DFT results

r²SCAN+D3(BJ)-ATM gives Ga4Al2P5As (P1) a cell volume (12 atoms) of 246.3 Å³.
r²SCAN+U predicts that Ba3Co3O8 (C2/c) has a unit cell volume of 836.1 Å³ and a number of atoms in the cell of 56.
SevenNet-l3i5+D3(BJ) (machine-learned potential) predicts that SrCa4MgO6 (C2/m) has a unit cell volume of 326.7 Å³ and a number of formula units Z of 2.
r2SCAN predicts that Hf2Zr7C6 (P1) has a unit-cell volume (15 atoms) of 233.0 Å³.
PET-OMat-S (machine-learned potential) predicts that Hg4SSeTe2 (Pmm2) has a volume of the conventional unit cell of 210.0 Å³ and a number of formula units Z of 1.
HSE06 predicts that MnSiO3 (C2/c) has a unit-cell volume of 940.0 Å³ and a number of atoms in the cell of 80.
MS-B86bl gives TaMoPt2 (Cmmm) a conventional cell volume of 123.4 Å³ and a number of formula units Z of 2.
r2SCAN gives RhEuSr2O6 (P21/c) a unit cell volume (20 atoms) of 278.0 Å³.
r2SCAN predicts that L12 yttrium trialuminide (Pm-3m) has a unit cell volume of 76.44 Å³, a number of formula units Z of 1 and a volume per atom of 19.11 Å³.
r²SCAN+rVV10 gives C5H4N2O2 (P21/m) a unit cell volume (Z = 2) of 243.6 Å³.
rev-vdW-DF2 gives sulfur (Cmme) a unit cell volume of 193.0 Å³ and a number of atoms in the cell of 8.
r2SCAN predicts that CuRhCoNb (F-43m) has a unit-cell volume of 216.3 Å³ and a number of atoms in the cell of 16.
PBEsol predicts that Bi2CuAuO2Se2 (P-4m2) has a unit cell volume (Z = 1) of 142.0 Å³.
HSE06 predicts that Sc2GeSe (R-3m) has a unit-cell volume (hexagonal axes) of 250.3 Å³ and a number of atoms in the cell of 12.
r2SCAN predicts that Al3Au2PtMg3 (P-62m) has a unit-cell volume (9 atoms) of 157.7 Å³.
r2SCAN predicts that Ca3Si8P14 (P21/c) has a conventional cell volume of 1032 Å³ and a number of atoms in the cell of 50.